| compound | space group | method | result |
|---|---|---|---|
| Mg₂HfV | P4/nmm | r2SCAN | conventional cell volume (Z = 12) 964.8 Å³; volume per atom 20.10 Å³ |
| Pd₆In₂SnSb | P6̄m2 | r2SCAN | conventional cell volume (10 atoms) 188.8 Å³; volume per atom 18.88 Å³ |
| BaCuAs | P6̄m2 | r2SCAN | conventional cell volume (3 atoms) 75.05 Å³; volume per atom 25.02 Å³ |
| ScGeTaO₆ | P4₂nm | SevenNet-0 (machine-learned potential) | conventional cell volume 203.9 Å³; number of formula units Z 2 |